First-principles data

Formula & Space group & Method & Result \\
\hline
antifluorite Na2S & Fm-3m & PBE & cell volume V (12 atoms) 284.6 Å³ \\
NaAlS2 & I-42d & r2SCAN & conventional cell volume 360.3 Å³; number of formula units Z 4 \\
monoclinic Sr$_{2}$Pt(OH)$_{2}$S$_{2}$ & C2/m, no. 12 & r2SCAN & cell volume (18 atoms) 301.3 Å³ \\
cubic PtCuBi & F-43m, no. 216 & r2SCAN+rVV10 & volume of the unit cell 243.8 Å³; number of atoms in the cell 12; volume per atom 20.32 Å³ \\
monoclinic SnSe$_{7}$ & C2, no. 5 & r2SCAN+rVV10 & cell volume V 490.6 Å³; number of atoms in the cell 16 \\
tetragonal NbGe$_{5}$ & P4/mmm, no. 123 & r2SCAN & unit cell volume (6 atoms) 113.8 Å³ \\
BAl4PSb4 & R3m & PBEsol & unit cell volume (hexagonal axes, 30 atoms) 754.6 Å³ \\
tetragonal Cu$_{2}$HgTiTe$_{4}$ & I-42m, no. 121 & LDA & unit-cell volume (16 atoms) 442.7 Å³ \\
tetragonal Ag$_{2}$HgSiTe$_{4}$ & I-42m, no. 121 & r2SCAN & unit cell volume (16 atoms) 505.1 Å³ \\
tetragonal SiGeO$_{4}$ & I4$_{1}$md, no. 109 & r2SCAN & unit-cell volume (24 atoms) 205.4 Å³; volume per atom 8.559 Å³ \\
mullite-type Bi$_{2}$Ga$_{4}$O$_{9}$ & - & revPBE & unit cell volume (Z = 2) 420.6 Å³ \\
tetragonal La$_{3}$SbSe$_{3}$ & P4/nmm, no. 129 & r2SCAN+rVV10 & unit cell volume (Z = 2) 397.7 Å³; volume per atom 28.41 Å³ \\
Na3Mg2Al2F13 & Cm & r2SCAN & unit cell volume (Z = 2) 500.8 Å³; volume per atom 12.52 Å³ \\
monoclinic C$_{8}$H$_{10}$Cu$_{2}$F$_{4}$N$_{4}$O$_{2}$ & P2$_{1}$/c, no. 14 & r2SCAN+rVV10 & cell volume V 542.4 Å³; number of atoms in the cell 60 \\
BeZnGa2As2Te2 & P2221 & r2SCAN & conventional cell volume (Z = 4) 773.8 Å³ \\
tetragonal Ca$_{7}$Mn$_{4}$Ga$_{4}$Sn$_{9}$ & P4/m, no. 83 & PBE & unit-cell volume (24 atoms) 584.2 Å³ \\
Pt2CuGa & Pmmn & r2SCAN & cell volume V (Z = 2) 111.7 Å³; volume per atom 13.96 Å³ \\
Pb2Zn2SeTe3 & Pmmm & PBE & unit cell volume 232.6 Å³; number of formula units Z 1 \\
monoclinic K$_{8}$NbPbAs$_{5}$ & C2/c, no. 15 & r2SCAN+rVV10 & cell volume 3899 Å³; number of formula units Z 8; volume per atom 32.49 Å³ \\
tetragonal MgPdSe$_{2}$ & P4$_{2}$/mmc, no. 131 & r2SCAN & unit cell volume 193.8 Å³; number of atoms in the cell 8 \\
SiO2 & Fd-3m & r2SCAN & volume of the conventional unit cell (24 atoms) 405.7 Å³; volume per atom 16.90 Å³ \\
trigonal PdNi$_{6}$Ag$_{2}$In$_{3}$ & P3m1, no. 156 & PBEsol & unit cell volume 169.7 Å³; number of formula units Z 1; volume per atom 14.14 Å³ \\
tetragonal LiAgIn$_{2}$Se$_{4}$ & I-4, no. 82 & AM05 & unit cell volume 438.0 Å³; number of atoms in the cell 16 \\
RuPtAl2 & Pmmm & LDA & volume of the unit cell (4 atoms) 53.59 Å³ \\